Calculated properties

[r²SCAN+rVV10] PbThF6 in P31c: unit-cell volume = 256.3 Å³, number of formula units Z = 2